Crystal & Symmetry & Method & Remark & Result \\
\hline
rhombohedral Ni₃O₇Zn & R-3, no. 148 & PET-OMAD-S (machine-learned potential) & - & volume of the conventional unit cell (hexagonal axes, Z = 6) 662.4 Å³ \\
monoclinic HfSi₈TaTiV & Cm, no. 8 & PET-MAD-S 1.6 (machine-learned potential) & - & unit cell volume 346.0 Å³; number of atoms in the cell 24 \\
rhombohedral Ag₂Mg₄Pd & R-3m, no. 166 & r²SCAN & - & conventional cell volume (hexagonal axes) 401.5 Å³; number of formula units Z 3 \\
orthorhombic ClF₅V₃ & Cmmm, no. 65 & r²SCAN & - & conventional cell volume (Z = 4) 490.0 Å³ \\
Ir3Ge7 & Im-3m & r²SCAN & - & volume of the unit cell (Z = 4) 659.6 Å³; volume per atom 16.49 Å³ \\
CeLi2In & Fm-3m & SevenNet-0 (machine-learned potential) & - & volume of the unit cell 341.6 Å³; number of formula units Z 4 \\
triclinic ordered Ag₂TiSTe₁.₅Se₀.₅ & P1, no. 1 & HSE & - & conventional cell volume (12 atoms) 329.2 Å³ \\
Sn2SSe & R-3m & PET-OMat-S (machine-learned potential) & - & unit-cell volume (hexagonal axes) 316.4 Å³; number of atoms in the cell 12 \\
monoclinic ordered Mg₀.₂Cd₀.₈S₀.₆Se₀.₄ & Cm, no. 8 & r²SCAN & - & unit cell volume (20 atoms) 525.3 Å³ \\
Bi4GeTe7 & P-3m1 & r²SCAN & - & unit cell volume 417.2 Å³; number of formula units Z 1 \\
tetragonal BCCuLa & P4/nmm, no. 129 & r²SCAN & - & cell volume V 115.2 Å³; number of formula units Z 2 \\
Pd4Ni2SnGe2 & Pm & optB88-vdW & - & volume of the unit cell (9 atoms) 137.8 Å³ \\
cubic DyTh & Pm-3m, no. 221 & SevenNet-0 (machine-learned potential) & not the ground state & conventional cell volume (2 atoms) 63.52 Å³ \\
tetragonal Cd₉LaZn₂ & I4₁/amd, no. 141 & r²SCAN & - & cell volume V 1020 Å³; number of atoms in the cell 48; volume per atom 21.26 Å³ \\
Hf6Ge & Cmcm & r²SCAN & - & cell volume (Z = 4) 598.1 Å³ \\
orthorhombic MgS₃SeZn₃ & Amm2, no. 38 & r²SCAN+rVV10 & - & unit cell volume 334.2 Å³; number of formula units Z 2 \\